Simulation summary

Q: What does HSEsol give for BiTiTaO6 (Pna21)?
A: The cell volume V is 431.6 Å³ and the number of atoms in the cell is 36.